Calculated properties

Q: What does r2SCAN+rVV10 with HSE06 band edges give for ilmenite-type CaSnO3 (10-14) covered by SrSnO3 (001), lattice match 2?
A: The valence offset (film less substrate) is -0.0165 eV and the conduction offset (film less substrate) is -1.25 eV.

Q: What does DFT (r2SCAN) give for the neutral point defect V(Si) in NiLaSi2 (Cmcm, orthorhombic) (site 4c at 0 0.46 0.25, Si-rich)?
A: The formation energy is 1.73 eV.